When tetragonal In₅GaP₂As₄ [P4mm] (at 4.5 gigapascals) is calculated with PBEsol, the volume is 20.2 Å³/atom.